{"compound": "Li₃UO₄", "space_group": "I4/mmm, tetragonal", "method": "r²SCAN", "unit cell volume [Å³]": 167.0, "number of atoms in the cell": 16}
{"compound": "Er₈Os₅Cu₃", "space_group": "P4/mmm, tetragonal", "method": "r²SCAN", "unit cell volume (16 atoms) [Å³]": 305.9, "volume per atom [Å³]": 19.12}
{"compound": "SiGe9", "space_group": "I-4m2", "method": "MACE-MPA-0 (machine-learned potential)", "cell volume [Å³]": 460.1, "number of formula units Z": 2}
{"compound": "ordered In₀.₅Ga₀.₅As₀.₅P₀.₅", "space_group": "P-4m2, tetragonal", "method": "r2SCAN+D3(BJ)-ATM", "unit cell volume [Å³]": 191.3, "number of atoms in the cell": 8}
{"compound": "MgGeN₂", "space_group": "P3m1, trigonal", "method": "MS2", "unit cell volume (Z = 1) [Å³]": 48.20}
{"compound": "Cu₂STe", "space_group": "R3m, rhombohedral", "method": "PBEsol", "unit cell volume (hexagonal axes) [Å³]": 721.6, "number of formula units Z": 9}
{"compound": "Ca₄Ga₇AlO₁₆", "space_group": "Pm, monoclinic", "method": "r²SCAN", "conventional cell volume [Å³]": 284.5, "number of formula units Z": 1, "volume per atom [Å³]": 10.16}
{"compound": "AuC₂N₃", "space_group": "Cmcm, orthorhombic", "method": "HSE06+D3", "conventional cell volume (24 atoms) [Å³]": 364.4}
{"compound": "B₁₄Se₅", "space_group": "Cm, monoclinic", "method": "r2SCAN+rVV10", "unit cell volume [Å³]": 489.8, "number of atoms in the cell": 38}
{"compound": "CuZnTe₂", "space_group": "R3m, rhombohedral", "method": "optB86b-vdW", "conventional cell volume (hexagonal axes, Z = 3) [Å³]": 320.9}
{"compound": "Hg₂SeTe", "space_group": "P-4m2, tetragonal", "method": "PBE", "cell volume [Å³]": 135.4, "number of formula units Z": 1}
{"compound": "Li₇TlAg₃₂F₄₀", "space_group": "P4, tetragonal", "method": "r²SCAN", "unit-cell volume [Å³]": 1053, "number of atoms in the cell": 80}
{"compound": "Pd₃CuAg₂O₆", "space_group": "P2/m, monoclinic", "method": "LDA", "cell volume V (Z = 1) [Å³]": 148.7}
{"compound": "Ca₂AgCd", "space_group": "P4/mmm, tetragonal", "method": "MS0", "volume of the conventional unit cell (4 atoms) [Å³]": 107.2}
{"compound": "Pd₂AuIn", "space_group": "P4/mmm, tetragonal", "method": "rev-vdW-DF2", "unit cell volume (4 atoms) [Å³]": 66.83}
{"compound": "rock-salt PuP", "method": "PBEsol", "cell volume V [Å³]": 173.1, "number of atoms in the cell": 8}
{"compound": "PbCoOSe", "space_group": "Cmcm, orthorhombic", "method": "PBEsol", "unit cell volume (16 atoms) [Å³]": 291.5}
{"compound": "cubic SrF₂", "space_group": "Fm-3m, cubic", "method": "r2SCAN+rVV10", "volume of the unit cell (12 atoms) [Å³]": 191.5}
{"compound": "cubic RbNiF3", "space_group": "Pm-3m", "method": "PET-OMat-S+D3(BJ) (machine-learned potential)", "unit cell volume (5 atoms) [Å³]": 69.00}
{"compound": "Hg₄Se₃S", "space_group": "Amm2, orthorhombic", "method": "SG4", "unit cell volume [Å³]": 474.4, "number of formula units Z": 2}
{"compound": "CdLuAsS", "space_group": "R3m, rhombohedral", "method": "AM05", "conventional cell volume (hexagonal axes, Z = 3) [Å³]": 338.7}
{"compound": "PdIF", "space_group": "Pc, monoclinic", "method": "r2SCAN+rVV10", "unit cell volume (6 atoms) [Å³]": 128.1, "volume per atom [Å³]": 21.35}
{"compound": "Cd2C", "space_group": "Fm-3m", "method": "PBEsol", "unit cell volume (12 atoms) [Å³]": 191.8, "volume per atom [Å³]": 15.98}
{"compound": "Au₂PCl", "space_group": "R3m, rhombohedral", "method": "PBEsol", "volume of the unit cell (hexagonal axes) [Å³]": 261.9, "number of formula units Z": 3}
{"compound": "YMo₂Si₂C", "space_group": "P4/mmm, tetragonal", "method": "PBEsol+SOC", "volume of the conventional unit cell (6 atoms) [Å³]": 91.56}
{"compound": "SrP4", "space_group": "P21/c", "method": "PET-OMAD-S (machine-learned potential)", "cell volume [Å³]": 245.0, "number of atoms in the cell": 10, "volume per atom [Å³]": 24.50}
{"compound": "LaYBiSe", "space_group": "Cm, monoclinic", "method": "r2SCAN+D3(BJ)-ATM", "unit cell volume (8 atoms) [Å³]": 237.1}
{"compound": "ordered In₀.₅Ga₀.₂₅Al₀.₂₅Sb₀.₆₂₅As₀.₃₇₅", "space_group": "Pm, monoclinic", "method": "LDA", "unit cell volume [Å³]": 457.3, "number of atoms in the cell": 16}
{"compound": "Cs4Au2(CN)Cl", "space_group": "Cm", "method": "r2SCAN+rVV10", "volume of the unit cell [Å³]": 578.3, "number of atoms in the cell": 18}
{"compound": "Pd2SiSe4", "space_group": "I4/m", "method": "rev-vdW-DF2", "volume of the conventional unit cell (Z = 4) [Å³]": 635.9}
{"compound": "Ti2(OH)2C", "space_group": "R-3m", "method": "r2SCAN+D4", "volume of the unit cell (hexagonal axes, Z = 3) [Å³]": 178.3}
{"compound": "Ba2PtAuAs2", "space_group": "P-6m2", "method": "r2SCAN+rVV10", "volume of the conventional unit cell (Z = 1) [Å³]": 157.9}